First-principles data

formula; space group; method; result
intermetallic Sr2Ag2Sn3; C2/m; r2SCAN; "nearest neighbours (Ag–Sn) 2.88 Å; nearest neighbours (Sr–Ag) 3.29 Å"
Y3AgGa3; C2/m; r2SCAN; "nearest neighbours (Ga–Ga) 2.54 Å; nearest neighbours (Ag–Ga) 2.59 Å; nearest neighbours (Y–Ga) 3.04 Å"
Mg8PdZn2; C2/m; r2SCAN; "nearest neighbours (Mg–Pd) 2.70 Å; nearest neighbours (Mg–Zn) 2.75 Å"
rubidium beryllium protactinium selenide (RbBePaSe4); P21/m; r2SCAN+rVV10; "nearest neighbours (Be–Se) 2.20 Å; nearest neighbours (Pa–Se) 2.74 Å; nearest neighbours (Rb–Se) 3.30 Å"
ruthenium tantalum sulfide (RuTa3S6); P6322; r2SCAN; "nearest neighbours (Ru–S) 2.39 Å; nearest neighbours (Ta–S) 2.46 Å"
CuSnF6; P-1; r2SCAN; "nearest neighbours (Cu–F) 1.93 Å; nearest neighbours (Sn–F) 1.94 Å"
CeRhPbH2; P63/mmc; r2SCAN; "nearest neighbours (Rh–H) 1.69 Å; nearest neighbours (Pb–H) 2.47 Å; nearest neighbours (Ce–H) 2.73 Å"
copper zinc silicide (Cu6Zn8Si); R-3; r2SCAN; "nearest neighbours (Cu–Si) 2.37 Å; nearest neighbours (Cu–Zn) 2.44 Å"
manganese palladium arsenide (MnPd2As); Fm-3m; r2SCAN; "nearest neighbours (Mn–Pd) 2.71 Å; nearest neighbours (Pd–As) 2.71 Å"
AuAsSe; Pca21; r2SCAN+rVV10; "nearest neighbours (As–Se) 2.41 Å; nearest neighbours (Au–As) 2.48 Å"
intermetallic Zr2MnIr3; R-3m; r2SCAN; "nearest neighbours (Mn–Ir) 2.53 Å; nearest neighbours (Zr–Ir) 2.92 Å"
europium osmium hydride (Eu2OsH6); Fm-3m; r2SCAN; "nearest neighbours (Os–H) 1.73 Å; nearest neighbours (Eu–H) 2.66 Å"